## orthorhombic LiBaScSe3 (space group Cmcm, No. 63)
DFT (r2SCAN) results
occupation n_5p per Ba atom: 6.0
band center ε_5p − E_VBM of occupied Ba states: -12.65 eV
occupation n_3d per Sc atom: 1.6
occupation n_4p per Se atom: 5.1
band center ε_4p − E_VBM of occupied Se states: -1.92 eV

## orthorhombic SrCeCuSe2S (space group Cmcm, No. 63)
r²SCAN+rVV10 results
unsigned quadrupole coupling constant (QCC) of Cu: 4.50 MHz
max. NQR freq. (Cu): 2.26 MHz
V_zz at the Se nucleus: 11.1 ×10²¹ V/m²
EFG asymmetry parameter η at the Se site: 0.26
V_zz at the S nucleus: 6.09 ×10²¹ V/m²
EFG asymmetry parameter η at the S site: 0.74